Calculated properties

At the r2SCAN+rVV10 level, BaSrMgP2 in Cmc21 (at 600 K) shows a 50% quantile of the κL-weighted phonon frequency distribution for a 100 nm grain size of 51 cm⁻¹ and a 90% quantile of the κL-weighted phonon frequency distribution for a 100 nm grain size of 192 cm⁻¹.
According to r2SCAN, orthorhombic Bi2OS2 in Cmc21 (for T = 300 K) has a 50% quantile of the κL-weighted phonon frequency distribution for a 100 nm grain size of 38 cm⁻¹ and a 90% quantile of the κL-weighted phonon frequency distribution for a 100 nm grain size of 179 cm⁻¹.
At the r2SCAN+U level, triclinic Hf2MoO6 in P-1 (for T = 300 K) shows a 50% quantile of the κL-weighted phonon frequency distribution for a 100 nm grain size of 113 cm⁻¹ and a 90% quantile of the κL-weighted phonon frequency distribution for a 100 nm grain size of 290 cm⁻¹.
At the r2SCAN+rVV10 level, trigonal MgS2O6F2 in P-3 (for T = 300 K) shows a 90% quantile of the κL-weighted phonon frequency distribution for a 100 nm grain size of 327 cm⁻¹.